Simulation summary

[PBEsol] HfTaWMo (Pmmm): lowest optical phonon at the zone centre (negative if imaginary) = 118.1 cm⁻¹, electron-phonon coupling constant λ = 0.766, electrons' mean free path at 300 K = 4.734 nm
[r²SCAN+U] Cr3(PO4)2 (P21/c): largest spin moment within a sphere = 3.16 μB, best other order less best altermagnet = -5.5 meV per magnetic atom
[r2SCAN] perovskite CuSeO3 (Pnma): formation energy = -0.77 eV per atom [measured: CuSeO3 (phase not stated): formation enthalpy -386.9 kJ/mol (single crystal, 298.15 K, solution calorimetry)]
[r2SCAN] Pt2Bi (C2/m): bulk modulus = 77 GPa